Calculated properties

## ordered Ga0.6Al0.4As in I-4m2, +3% uniaxial strain along [100]
PET-MAD-S 1.6 (machine-learned potential) results
strain energy per atom: 6.167 meV atom⁻¹
longitudinal stress in uniaxial tension (+) or compression (−): 2.971 GPa

## BaPb2V6O18 in C2, +1.5% shear strain between [001] and [010]
r2SCAN results
strain energy per atom: 0.226 meV atom⁻¹
shear stress: 0.320 GPa

## hcp Al in P63/mmc, +1.6% uniaxial strain along [0001], other dimensions held
PBEsol results
remark: doubtful: the k-mesh, or the interpolation on it, may be too coarse
strain energy per atom: 2.445 meV atom⁻¹
longitudinal stress in uniaxial tension (+) or compression (−): 2.667 GPa

## Fe3CoPtNi7 in Pmmm, -0.5% biaxial strain in the (001) plane
MACE-MPA-0 (machine-learned potential) results
strain energy per atom: 0.516 meV atom⁻¹
average in-plane stress (tensile positive): -1.434 GPa

## ordered Mg0.5Zn0.25Hg0.25Se in Cm, -1% uniaxial strain along [100]
MACE-MPA-0 (machine-learned potential) results
strain energy per atom: 0.530 meV atom⁻¹
longitudinal stress in uniaxial tension (+) or compression (−): -0.624 GPa

## Ca2In2S5 in P-3m1, -1.6% biaxial strain in the (0001) plane
LDA results
strain energy per atom: 3.802 meV atom⁻¹
average in-plane stress (tensile positive): -1.635 GPa

## ordered In0.5Al0.5P0.5As0.5 in P3m1, -4.5% uniaxial strain along [1-100], other dimensions held
PBEsol results
strain energy per atom: 19.22 meV atom⁻¹
longitudinal stress in uniaxial tension (+) or compression (−): -5.680 GPa

## ordered In0.25Al0.75P0.5Sb0.5 in Cm, -2% biaxial strain in the (001) plane
r2SCAN+SOC results
strain energy per atom: 7.836 meV atom⁻¹
average in-plane stress (tensile positive): -2.473 GPa

## AgCd2GaTe4 in I-42m, -0.5% biaxial strain in the (001) plane
PBEsol results
strain energy per atom: 0.226 meV atom⁻¹
average in-plane stress (tensile positive): -0.229 GPa

## ordered CdSe0.5Te0.5 in P3m1, +2% biaxial strain in the (11-20) plane
PBEsol results
strain energy per atom: 4.908 meV atom⁻¹
average in-plane stress (tensile positive): 1.321 GPa

## pyrite-type GeN2, +1.5% biaxial strain in the (001) plane, other dimensions held
PBEsol results
strain energy per atom: 7.333 meV atom⁻¹
average in-plane stress (tensile positive): 8.744 GPa

## reidite-type HfSiO4, +2.4% biaxial strain in the (110) plane, other dimensions held
PBEsol results
strain energy per atom: 18.43 meV atom⁻¹
average in-plane stress (tensile positive): 11.97 GPa